Simulation summary

r²SCAN+rVV10 gives melt-quenched amorphous Al2O3–Y2O3–SrO (64.8 mol% Al2O3, 25.7 mol% Y2O3, 9.5 mol% SrO) (remark: a learned potential made the glass) a density of 3.871 g/cm³, a Young's modulus of 125.832 GPa, a mean coordination of the cations of 5.138, a mean bond length of 2.028 Å and a formation energy of -3.413 eV/atom.